Computed values

formula  space group  functional  share of the density of states projected onto magnetic ions at the poorer gap edge in dynamical mean-field theory (0 if there is no gap or a wide band sets it) [%]  electronic heat capacity coefficient by DMFT [mJ/(mol K²)]
Hf$_3$NiP$_2$  Pnma  PBEsol+DMFT at 600 K with a fixed double counting  0.00  7.08